DFT results

Formula, Symmetry, Theory, Result
Sn₃SiGe₄, P3m1, DFT (PBE), unit cell volume 223.0 Å³; number of atoms in the cell 8
Mo3Re, R-3m, r2SCAN meta-GGA, unit cell volume (hexagonal axes) 369.8 Å³; number of formula units Z 6
Ta₂Al₃Ti₂, R3̄m, DFT (PBEsol), "unit cell volume (hexagonal axes, 21 atoms) 338.7 Å³"
TiW2Re, F-43m, r2SCAN meta-GGA, unit cell volume (Z = 4) 246.7 Å³; volume per atom 15.42 Å³
Sc₅Ru₃, P6₃/mcm, r2SCAN+rVV10, unit cell volume 298.1 Å³; number of formula units Z 2
CoPtF₆, P3̄1c, MACE-MPA-0 (machine-learned potential), unit cell volume 207.0 Å³; number of formula units Z 2; volume per atom 12.94 Å³
Mg6NbV2Pb3, C2/m, r2SCAN+rVV10, unit cell volume (Z = 2) 489.4 Å³; volume per atom 20.39 Å³
TaSnS2Se2, Pm, rev-vdW-DF2, unit cell volume 143.6 Å³; number of atoms in the cell 6; volume per atom 23.94 Å³